* boron nitride in F4̄3m: DFT (PBEsol) lattice thermal conductivity (κxx + κyy + κzz)/3 at 300 K 866.8 W m-1 K-1, directionally averaged lattice thermal conductivity at 300 K without isotope scattering 1814 W m-1 K-1; vs experiment: thermal conductivity 6 W/(cm K) (cubic, 300 K)